First-principles data

When ZnIn3PTe4 in #1 is calculated with r²SCAN, the volume of the unit cell (Z = 1) is 290.0 Å³.